Calculated properties

With r²SCAN, we obtain for Ti3CoN (Cmcm) a highest spin moment in any atom-centred sphere of 0.82 μ_B.

Calculations on monoclinic Hg2CdGeF6 (C2/m) with r²SCAN + spin-orbit coupling yield a hole-band spin splitting of 0.00 meV, a spin-splitting parameter α of the valence band of 0.00 eV Å, a spin-orbit-induced spin splitting in the conduction band of 0.00 meV and a spin-splitting coefficient α for conduction electrons of 0.00 eV Å.